[r²SCAN] LaMg2Pt4Al [R-3m]: reflectance at 450 nm = 53 %, reflectance at 550 nm = 66 %, reflectance at 633 nm = 69 %, reflectance at 650 nm = 70 %
[r²SCAN] LaYAgAl [F-43m]: reflectance at 450 nm = 54 %, reflectance at 550 nm = 51 %, reflectance at 633 nm = 50 %, reflectance at 650 nm = 50 %
[r²SCAN] Ba2AuGa3Al4 [P-4m2]: reflectance at 450 nm = 58 %, reflectance at 550 nm = 58 %, reflectance at 633 nm = 57 %, reflectance at 650 nm = 56 %
[r²SCAN] CaLaAu3 [Cmcm]: reflectance at 450 nm = 45 %, reflectance at 550 nm = 49 %, reflectance at 633 nm = 56 %, reflectance at 650 nm = 57 %
[r²SCAN] MgTiPd [P4/nmm]: reflectance at 450 nm = 63 %, reflectance at 550 nm = 65 %, reflectance at 633 nm = 60 %, reflectance at 650 nm = 61 %
[r²SCAN] LaPtIn [P-62m]: reflectance at 450 nm = 47 %, reflectance at 550 nm = 50 %, reflectance at 633 nm = 54 %, reflectance at 650 nm = 54 %
[r²SCAN] Hf2PtP [P21/m]: reflectance at 450 nm = 41 %, reflectance at 550 nm = 43 %, reflectance at 633 nm = 45 %, reflectance at 650 nm = 45 %
[r²SCAN] Ba2AgZn2 [Amm2]: reflectance at 450 nm = 62 %, reflectance at 550 nm = 60 %, reflectance at 633 nm = 57 %, reflectance at 650 nm = 57 %
[r²SCAN] Sc4Pd2ZnIn [R-3m]: reflectance at 450 nm = 36 %, reflectance at 550 nm = 34 %, reflectance at 633 nm = 35 %, reflectance at 650 nm = 36 %
[r²SCAN+rVV10] SrCaPtAl [R3m]: reflectance at 450 nm = 53 %, reflectance at 550 nm = 54 %, reflectance at 633 nm = 61 %, reflectance at 650 nm = 62 %
[r²SCAN] TaAgAl2 [P4/mmm]: reflectance at 450 nm = 46 %, reflectance at 550 nm = 45 %, reflectance at 633 nm = 43 %, reflectance at 650 nm = 44 %
[r²SCAN] Ni3CuAl4 [P4/mmm]: reflectance at 450 nm = 54 %, reflectance at 550 nm = 53 %, reflectance at 633 nm = 41 %, reflectance at 650 nm = 38 %